Simulation summary

GeSi<sub>2</sub>Te<sub>5</sub> in P2<sub>1</sub>/c was studied in r2SCAN+rVV10, where its conventional cell volume (32 atoms) equals 1100 Å³.
Within PET-OMAD-S (machine-learned potential), In<sub>2</sub>Sr<sub>3</sub>As<sub>4</sub> in C2/m is found to have a conventional cell volume of 534.2 Å³, a number of atoms in the cell of 18 and a volume per atom of 29.68 Å³.
Within DFT (PBEsol), Nb in Im-3m is found to have a conventional cell volume of 35.42 Å³ and a number of atoms in the cell of 2.
SiGe in Imm2 was studied in DFT-LDA, where its conventional cell volume equals 175.4 Å³ and its number of formula units Z equals 4.
AgRhMoW in Pmmm was studied in DFT-LDA, where its conventional cell volume equals 58.76 Å³ and its number of formula units Z equals 1.
Within r2SCAN meta-GGA, Ag<sub>2</sub>MgSb in Cmcm is found to have a conventional cell volume (16 atoms) of 330.4 Å³ and a volume per atom of 20.65 Å³.
AgHgAsS3 in Cc was studied in r2SCAN meta-GGA, where its conventional cell volume equals 544.1 Å³, its number of atoms in the cell equals 24 and its volume per atom equals 22.67 Å³.
Within DFT (PBEsol), CoBa<sub>2</sub>Ge in R3m is found to have a conventional cell volume (hexagonal axes) of 398.1 Å³ and a number of formula units Z of 3.
Within r2SCAN meta-GGA, Be<sub>7</sub>Ni<sub>16</sub>W<sub>6</sub> in Fm-3m is found to have a conventional cell volume (Z = 4) of 1232 Å³.
ZnMg<sub>14</sub>Sb in Amm2 was studied in r2SCAN meta-GGA, where its conventional cell volume equals 706.9 Å³, its number of formula units Z equals 2 and its volume per atom equals 22.09 Å³.
Ga<sub>3</sub>In<sub>2</sub>P<sub>3</sub>O<sub>3</sub> in Pmm2 was studied in r2SCAN meta-GGA, where its conventional cell volume equals 226.4 Å³ and its number of formula units Z equals 1.
Within PET-OMat-S (machine-learned potential), Mg<sub>4</sub>SSe<sub>2</sub>Te in Fmm2 is found to have a conventional cell volume of 883.2 Å³ and a number of formula units Z of 4.
Within DFT-LDA, Zn<sub>5</sub>CdMg<sub>2</sub>O<sub>8</sub> in Cm is found to have a conventional cell volume of 381.8 Å³ and a number of atoms in the cell of 32.
Within MACE-MPA-0 (machine-learned potential), GeHf<sub>3</sub>O<sub>8</sub> in Cmcm is found to have a conventional cell volume (48 atoms) of 574.2 Å³.
ZnBa<sub>3</sub>O<sub>4</sub> in R-3c was studied in r2SCAN meta-GGA, where its conventional cell volume (hexagonal axes, 48 atoms) equals 895.2 Å³.
Within MACE-MPA-0 (machine-learned potential), zircon-type YAsO<sub>4</sub> is found to have a conventional cell volume of 329.4 Å³ and a number of formula units Z of 4.
Within DFT-LDA, luzonite-type AlGa<sub>3</sub>As<sub>4</sub> is found to have a conventional cell volume of 178.8 Å³ and a number of formula units Z of 1.
Within rSCAN, MgK2ZnF6 in Fm-3m is found to have a conventional cell volume (40 atoms) of 512.2 Å³.
Cd4STe3 in P3m1 was studied in HSE06 hybrid DFT, where its conventional cell volume equals 262.0 Å³ and its number of formula units Z equals 1.
Within r2SCAN+U+rVV10, rock-salt CaO in Fm-3m is found to have a conventional cell volume (8 atoms) of 109.2 Å³ and a volume per atom of 13.65 Å³.
ReNiF<sub>6</sub> in P-1 was studied in r2SCAN+U+rVV10, where its conventional cell volume (Z = 1) equals 105.9 Å³.
ULi<sub>2</sub>S<sub>3</sub> in C2/m was studied in r2SCAN meta-GGA, where its conventional cell volume equals 482.9 Å³ and its number of formula units Z equals 4.
SnCdRb<sub>2</sub>Cl<sub>6</sub> in R-3 was studied in DFT-LDA, where its conventional cell volume (hexagonal axes, Z = 3) equals 850.6 Å³.
ZrCs<sub>2</sub>F<sub>6</sub> in P-3m1 was studied in DFT-LDA, where its conventional cell volume equals 158.0 Å³ and its number of formula units Z equals 1.